Calculated properties

Co4AlIn2Ge in Pmmm by PBEsol+DMFT → electronic heat capacity coefficient γ 49.248 mJ/(mol K²)
orthorhombic HfSc5Rh4In6 in Amm2 by PBEsol+DMFT → electronic heat capacity coefficient γ 23.71 mJ/(mol K²)
Er2SiO5 in P21/c by r2SCAN → isochoric heat capacity (50 K) 24.8 J/(mol K), isochoric heat capacity (100 K) 62.4 J/(mol K), isochoric heat capacity (200 K) 114.4 J/(mol K), isochoric heat capacity (298 K) 144.0 J/(mol K), isochoric heat capacity (600 K) 180.0 J/(mol K), isochoric heat capacity (1000 K) 192.0 J/(mol K)
orthorhombic Nb19Ge5 in Pmmm by r2SCAN, harmonic, at constant volume → harmonic heat capacity at 298 K by r2SCAN 569 J/(mol K)
RuIr in Pmma, (001) surface, 4.7 Å film by PBEsol+DMFT → electronic heat capacity coefficient γ 4.734 mJ/(mol K²)
Ag2AsS3 in Imm2 by r2SCAN → energy above hull 38 meV/atom, cohesive energy 3.03 eV/atom, states at Fermi level 0.25 per eV per atom, unenhanced Sommerfeld coefficient 3.60 mJ/(mol K²), density 4.73 g/cm³
V2OS3 in Pm by PET-OMat, harmonic, at constant volume, on a structure that the potential relaxed and DFT didn't → harmonic heat capacity at 298 K by a learned potential 126.6 J/(mol K)
Ba6Ag3O in Cmc21 by r2SCAN → energy above hull 43 meV/atom, cohesive energy 3.04 eV/atom, states at Fermi level 0.85 per eV per atom, unenhanced Sommerfeld coefficient 20.0 mJ/(mol K²), density 4.60 g/cm³
monoclinic Ba3GaTiN4 in C2/c by PET-MAD, harmonic, on a structure that the potential relaxed and DFT didn't → ratio of the lowest phonon gap's upper edge to its lower (1 if there is no gap) by a learned potential 1.06, zero-point energy by a learned potential 49.9 meV per atom, vibrational entropy at 298 K by a learned potential 256.5 J/(mol K)
CaLa14Al in P4/mmm by r2SCAN → energy above hull 44 meV/atom, cohesive energy 3.82 eV/atom, states at Fermi level 1.24 per eV per atom, unenhanced Sommerfeld coefficient 46.9 mJ/(mol K²), density 5.79 g/cm³
hexagonal La7Ga3 in P6_3mc by r2SCAN → energy above hull 31 meV/atom, cohesive energy 4.02 eV/atom, states at Fermi level 0.83 per eV per atom, unenhanced Sommerfeld coefficient 19.5 mJ/(mol K²), density 5.98 g/cm³
orthorhombic HoAsSe in Pnma by r2SCAN, harmonic → ratio of the lowest phonon gap's upper edge to its lower (1 if there is no gap) by r2SCAN 1, zero-point energy by r2SCAN 25.3 meV per atom, vibrational entropy at 298 K by r2SCAN 111.9 J/(mol K)
rhombohedral Pd3AuAs8 in R-3 by r2SCAN → energy above hull 8 meV/atom, cohesive energy 3.48 eV/atom, states at Fermi level 0.32 per eV per atom, unenhanced Sommerfeld coefficient 9.0 mJ/(mol K²), density 8.24 g/cm³, formation energy with spin-orbit coupling -0.267 eV/atom
CaBe2Ge2-type NdNi2As2 by r2SCAN → energy above hull 0.0 meV/atom, states at Fermi level 0.34 per eV per atom, unenhanced Sommerfeld coefficient 4.00 mJ/(mol K²), density 8.27 g/cm³
Ca2Au6Ge in P-3m1 by r2SCAN → energy above hull 32 meV/atom, cohesive energy 3.72 eV/atom, states at Fermi level 0.32 per eV per atom, unenhanced Sommerfeld coefficient 6.84 mJ/(mol K²), density 12.01 g/cm³, formation energy with spin-orbit coupling -0.537 eV/atom
Hf2PdGe2 in C2/m by r2SCAN → energy above hull 69 meV/atom, cohesive energy 5.64 eV/atom, states at Fermi level 0.44 per eV per atom, unenhanced Sommerfeld coefficient 5.15 mJ/(mol K²), density 11.56 g/cm³, formation energy with spin-orbit coupling -0.721 eV/atom
rhombohedral Mg3IrO6 in R-3 by r2SCAN, quasi-harmonic to first order, at constant pressure, with the electrons' part, if any → heat capacity at constant pressure at 300 K by r2SCAN 190 J/(mol K)
Zr2Nb2C3 in C2/m by PBEsol+DMFT → electronic heat capacity coefficient γ 5.621 mJ/(mol K²)
NiSb with 1/10 substitution of Sb atoms by Sn by r2SCAN → volume change on forming from the elements -18.1 %, heat of formation -0.263 eV/atom, energy above competing phases -0.0070 eV/atom
tetragonal AgAl5Te8 in P-42m by r2SCAN+rVV10 → isochoric heat capacity (50 K) 141 J/(mol K), isochoric heat capacity (100 K) 227 J/(mol K), isochoric heat capacity (200 K) 302 J/(mol K), isochoric heat capacity (298 K) 326 J/(mol K), isochoric heat capacity (600 K) 343 J/(mol K), isochoric heat capacity (1000 K) 347 J/(mol K)
hexagonal Ni2AsSe2 in P6_3/mmc, 2D sheet, 1 layer by PBEsol+DMFT → electronic heat capacity coefficient γ 6.390 mJ/(mol K²)
hexagonal PdNiP in P-62m, on the lattice of FeNiP by PBEsol+DMFT → electronic heat capacity coefficient γ 3.678 mJ/(mol K²)
hexagonal ZrMn6GaSi5 in P-6m2 by PBEsol+DMFT → electronic heat capacity coefficient γ 106.07 mJ/(mol K²)
tetragonal SrPd4As3 in P4/mmm by r2SCAN → energy above hull 43 meV/atom, cohesive energy 3.99 eV/atom, states at Fermi level 0.49 per eV per atom, unenhanced Sommerfeld coefficient 9.12 mJ/(mol K²), density 8.19 g/cm³
rhombohedral ordered In0.5Al0.5CrO3 in R3 by r2SCAN+U → vibrational entropy (50 K) 2.0 J/(mol K), vibrational entropy (100 K) 11.5 J/(mol K), vibrational entropy (200 K) 41.5 J/(mol K), vibrational entropy (298 K) 72.5 J/(mol K), vibrational entropy (600 K) 144.5 J/(mol K), vibrational entropy (1000 K) 204.5 J/(mol K)
MoCu in P4/mmm by r2SCAN → lowest optical phonon at the zone centre (negative if imaginary) 158.8 cm⁻¹, mean linear thermal expansion coefficient at 300 K 9.258 10⁻⁶/K, mean Grüneisen parameter at 300 K 2.026, heat capacity at constant pressure at 300 K 48.66 J/(mol K), entropy at 298.15 K 63.20 J/(mol K)
triclinic Ta8Nb5 in P-1 by r2SCAN → energy above hull 1 meV/atom, cohesive energy 7.38 eV/atom, states at Fermi level 1.23 per eV per atom, unenhanced Sommerfeld coefficient 37.8 mJ/(mol K²), density 13.55 g/cm³, formation energy with spin-orbit coupling -0.010 eV/atom
amorphous Ge34Si31Se35 by r2SCAN+rVV10 (remark: a learned potential made the glass) → vibrational entropy at 300 K 3.88 k_B per atom, zero-point energy 38.8 meV/atom
In2Ga4Al in Cmmm by r2SCAN → energy above hull 109 meV/atom, cohesive energy 2.71 eV/atom, states at Fermi level 0.39 per eV per atom, unenhanced Sommerfeld coefficient 6.51 mJ/(mol K²), density 6.32 g/cm³
MAX-phase Ti2GaC, -2.4% uniaxial strain along [0001] by PBEsol+DMFT → electronic heat capacity coefficient γ 3.392 mJ/(mol K²)
VCoSi in F-43m by r2SCAN → vibrational entropy (50 K) 1.2 J/(mol K), vibrational entropy (100 K) 9.6 J/(mol K), vibrational entropy (200 K) 36.0 J/(mol K), vibrational entropy (298 K) 59.1 J/(mol K), vibrational entropy (600 K) 106.8 J/(mol K), vibrational entropy (1000 K) 143.7 J/(mol K)
NiPdPtSn in P4/nmm by r2SCAN → energy above hull 89 meV/atom, cohesive energy 4.73 eV/atom, states at Fermi level 0.47 per eV per atom, unenhanced Sommerfeld coefficient 4.40 mJ/(mol K²), density 13.21 g/cm³, formation energy with spin-orbit coupling -0.292 eV/atom